DFT results

The (101) surface plane of Ni2AuSn in I4/mmm (film 8.8 angstroms in thickness) was studied in DFT-HSE06, where its E_vac − E_F equals 4.66 eV.
The (0001) surface plane of Pt7Pd2 in P-31m (film 6.8 angstroms in thickness) was studied in DFT-HSE06, where its E_vac − E_F equals 6.03 eV.
The (110) surface plane of CaAuAgIn in F-43m (film 7.3 angstroms in thickness) was studied in DFT (LDA), where its E_vac − E_F equals 3.84 eV.
Within DFT-r2SCAN, the (11-20) surface plane of Ta7Fe6 in R-3m is found to have an E_vac − E_F of 4.30 eV.
Within DFT-r2SCAN, the (10-10) surface plane of DyPtP in P-6m2 (terminated by Dy over Pt) is found to have an E_vac − E_F of 3.10 eV.
The (100) surface plane of TaW8Mo3 in C2/m (terminated by WMo over 2 W) was studied in DFT-r2SCAN, where its E_vac − E_F equals 3.91 eV.
Within DFT-r2SCAN, the (201) surface plane of Zr2TiN2 in C2/m is found to have an E_vac − E_F of 2.79 eV.
Within DFT-r2SCAN, the (11-20) surface plane of Mo6SbS8 in R-3 (terminated by a half-occupied layer of S over a half-occupied layer of S and Mo) is found to have an E_vac − E_F of 5.31 eV.
The (111) surface plane of Ta2Co21B6 in Fm-3m was studied in DFT-r2SCAN, where its E_vac − E_F equals 4.48 eV.
The (100) surface plane of CuAg5 in P4/mmm (terminated by a half-occupied layer of CuAg2 over 3 Ag) was studied in DFT-r2SCAN, where its E_vac − E_F equals 4.25 eV.
Within r2SCAN+rVV10, the (100) surface of La4Si3 in I-43d is found to have an E_vac − E_F of 2.10 eV.
The (001) surface plane of La4PTe2S in P2/m (terminated by a half-occupied layer of Te over 2 La) was studied in r2SCAN+rVV10, where its E_vac − E_F equals 4.56 eV.